Calculated properties

orthorhombic perovskite ScAlO3, temperature: 300, grain: 20 | Boltzmann equation in the hybrid HSE06 | average lattice thermal conductivity at 300 K from the Boltzmann transport equation (HSE06) 10.90 W m⁻¹ K⁻¹ | lattice thermal conductivity along the least conductive direction at 300 K (BTE, HSE06) 10.14 W m⁻¹ K⁻¹ | κL anisotropy (max/min) at 300 K from the HSE06 phonon BTE 1.16 | average phonon linewidth-to-frequency ratio at 300 K from the Boltzmann transport equation with HSE06 1.30 % | relative coherence contribution to the lattice thermal conductivity at 300 K (BTE, HSE06) 6.20 % | κl,avg (HSE06, T = 300 K, grain size 20 nm) 4.9 W m⁻¹ K⁻¹
monoclinic HfRu2TiN2 (Pm, #6) | SCAN (remark: doubtful: it includes the strain energy of another functional's geometry) | formation enthalpy -0.70 eV per atom
trigonal Ti3TaAl2C2 (P3m1, #156) | r2SCAN meta-GGA | formation enthalpy -0.76 eV per atom
Li2SrCrN3 (Pbca) | HSE06 hybrid DFT | calculated direct band gap 2.31 eV | calculated SOC-corrected band gap 2.31 eV
C3H12N12O2 (P-1) | r²SCAN+rVV10 | average C Bader charge 1.20 e | average H Bader charge 0.36 e | average O Bader charge -0.57 e | average N Bader charge -0.57 e
rhombohedral BiInTe2 (R-3m, #166) | r²SCAN+rVV10 | B0 37 GPa
tetragonal V3Mn2Al (P4/mmm, #123) | DFT (PBEsol) (remark: without LO-TO splitting) | highest Γ-point phonon frequency 360 1/cm
Sr3Fe2RhO9 (P4/mmm) | r²SCAN+U | abs. cross section per particle volume (small sphere in water, 400–700 nm) 21 μm²/μm³ | abs. cross section per particle volume (small sphere in water, 700–1350 nm) 15 μm²/μm³
monoclinic PbBi4S7(101) slab (Cm, #8) | r²SCAN+rVV10 | surface energy per unit area 0.47 J/m²
monoclinic MgAmSi2O6 (C2/c, #15) | r2SCAN meta-GGA | CBM effective mass 0.41 m_0
rhombohedral Pb2Cd2SnSe5 (R3m, #160), ordered, space group R3m, 12% unlike pairs | PET-OMat-S (machine-learned potential) | formation enthalpy -0.50 eV per atom
trigonal LaIrCoO6 (P312, #149), neutral H interstitial defect, supercell size: 27 atoms, reference: pure elements | HSE06 hybrid DFT (remark: doubtful: it includes the strain energy of another functional's geometry) | E_form -1.20 eV
triclinic C16H12BF4FeNO2 (P-1, #2) | r²SCAN+rVV10 | avg. Bader vol. (F) 16.2 Å3
half-Heusler YNiBi (F-43m), (100) surface, ending in Ni over YBi, from the bulk band edges | HSE06 hybrid DFT | surface electron affinity χ 3.39 eV
Ti3Ta3Sb2 (R32) | r2SCAN meta-GGA | Fermi-level density of states g(EF) in the presence of SOC 1.13 per eV per atom
monoclinic Sc2CrMn3 (C2, #5) | r2SCAN meta-GGA | Cr quadrupolar coupling constant CQ (absolute value) 7.52 MHz | highest pure quadrupole resonance frequency of chromium 3.77 MHz